Calculated properties

| compound | symmetry | theory | remark | intrinsic σ/τ along the a axis at room temperature [×10¹⁸ per Ω m s] | intrinsic σ/τ along the a axis at 600 K [×10¹⁸ per Ω m s] | intrinsic σ/τ along the a axis at 900 K [×10¹⁸ per Ω m s] | σbb/τ at zero doping and T = 300 K [×10¹⁸ per Ω m s] | σbb/τ at zero doping and T = 600 K [×10¹⁸ per Ω m s] | σbb/τ at zero doping and T = 900 K [×10¹⁸ per Ω m s] |
|---|---|---|---|---|---|---|---|---|---|
| orthorhombic Sc3IrC4 | Immm | r2SCAN + SOC | The undoped crystal's own electrons and holes change the coefficient by 10 μV/K or more up to 10²¹ per cm³ at 300 K, up to 10²¹ at 600 K and up to 10²¹ at 900 K, and the second set's often at heavier doping and lower temperature too. Those values hang on the overlap, and on giving electrons and holes the same relaxation time. r2SCAN can close a real gap | 300 | 300 | 300 | 390 | 380 | 380 |